Simulation summary

Q: What does r²SCAN+rVV10 give for Cs2KScAs2 in Ibam, No. 72?
A: The conventional cell volume is 859.4 Å³ and the number of formula units Z is 4.

Task: estimate the r2SCAN result for rocksalt ZnO in Fm-3m, No. 225.
Answer: conventional cell volume 78.32 Å³ and number of atoms in the cell 8

Q: What does r²SCAN+rVV10 give for Sr2OBrCl in C2/m, No. 12?
A: The conventional cell volume (Z = 4) is 531.0 Å³.

Q: What does r2SCAN give for SrPdPb in Pnma, No. 62?
A: The conventional cell volume (Z = 4) is 312.8 Å³.

Q: What does r²SCAN+rVV10 give for Sb2O3 in P21/m, No. 11?
A: The conventional cell volume is 165.8 Å³ and the number of atoms in the cell is 10.

Q: What does PBE+rVV10L+U give for MoWO6 in P-1, No. 2?
A: The conventional cell volume is 214.7 Å³ and the number of atoms in the cell is 16.

Task: estimate the r2SCAN result for Zn3SSe2 in Imm2, No. 44.
Answer: conventional cell volume 259.5 Å³, number of atoms in the cell 12 and volume per atom 21.63 Å³

Q: What does r²SCAN+rVV10 give for WZrSTe3 in P3m1, No. 156?
A: The conventional cell volume (6 atoms) is 154.6 Å³.

Q: What does r²SCAN+rVV10 give for Tl3Bi3TiS8 in R-3m?
A: The conventional cell volume (hexagonal axes, 45 atoms) is 1210 Å³ and the volume per atom is 26.89 Å³.

Task: estimate the r2SCAN result for perovskite MgCoH3.
Answer: conventional cell volume (5 atoms) 36.00 Å³

Q: What does LDA give for NbW in Pm-3m, No. 221?
A: The conventional cell volume (2 atoms) is 32.45 Å³.

Q: What does HSE12s give for Ta2NbRu3Ni3Cu3 in P-1, No. 2?
A: The conventional cell volume is 157.0 Å³ and the number of atoms in the cell is 12.

Task: estimate the r2SCAN result for GaAl2C in P63/mmc.
Answer: conventional cell volume 106.7 Å³, number of formula units Z 2 and volume per atom 13.34 Å³

Task: estimate the MACE-MPA-0 (machine-learned potential) result for hcp Mg in P63/mmc, No. 194.
Answer: conventional cell volume (2 atoms) 45.51 Å³ and volume per atom 22.76 Å³

Q: What does r2SCAN give for LaSeF in P63/mmc?
A: The conventional cell volume is 127.4 Å³ and the number of formula units Z is 2.

Q: What does PBE+U give for CsLi3Gd2Te5 in Cmcm?
A: The conventional cell volume is 1425 Å³ and the number of formula units Z is 4.

Task: estimate the SOGGA result for Ca2IrH5 in I4mm, No. 107.
Answer: conventional cell volume 182.1 Å³, number of atoms in the cell 16 and volume per atom 11.38 Å³

Task: estimate the HSE06 result for Sr3Ca5As4 in C2, No. 5.
Answer: conventional cell volume 719.9 Å³ and number of atoms in the cell 24

Q: What does CHGNet 0.3.0 (machine-learned potential) give for PbF2 in Fm-3m?
A: The conventional cell volume (Z = 4) is 216.2 Å³ and the volume per atom is 18.01 Å³.

Q: What does PET-OMat-S (machine-learned potential) give for TiGe3O8 in Immm, No. 71?
A: The conventional cell volume (24 atoms) is 240.5 Å³.

Q: What does PBE give for BaRu2P2 in I4/mmm, No. 139?
A: The conventional cell volume (10 atoms) is 200.6 Å³.

Task: estimate the r²SCAN+rVV10 result for ZrInB in P-3m1, No. 164.
Answer: conventional cell volume 100.2 Å³ and number of atoms in the cell 6

Q: What does HSE06 give for CaLaCu2O4 in Pmma, No. 51?
A: The conventional cell volume (Z = 2) is 236.5 Å³.

Q: What does r2SCAN give for Ga3O3(PO4) in R3m?
A: The conventional cell volume (hexagonal axes, Z = 3) is 364.7 Å³.